Simulation summary

Calculations on B1 Be4 N8 P1 Si2 (space group P1) with r2SCAN yield a bulk modulus B of 253 GPa.
Calculations on Al7P4As3 (space group R3m) with MACE-MPA-0 (machine-learned potential) yield a bulk modulus B of 90 GPa.
Calculations on the Sc-Pt-Al compound Sc$_2$PtAl$_8$ (space group P4/mmm) with r2SCAN yield a bulk modulus B of 103 GPa.
Calculations on the Hf-Pt compound Hf$_3$Pt$_4$ (space group R$\bar{3}$) with r2SCAN yield a bulk modulus B of 203 GPa.
Calculations on the iron platinum oxide Fe$_2$PtO$_6$ (space group Pnnm) with r2SCAN+U yield a bulk modulus B of 120 GPa.
With r2SCAN, we obtain for C2 Mo1 N1 Ti2 (space group R$\bar{3}$m) a bulk modulus B of 310 GPa.
With PBEsol, we obtain for the Li-Mg-Ni compound Li$_{17}$Mg$_{18}$Ni$_4$ (space group I4/mmm) a bulk modulus B of 28 GPa.
Calculations on B1 Fe1 H1 K1 O9 P2 (space group P2$_1$/c) with r2SCAN+U yield a bulk modulus B of 41 GPa.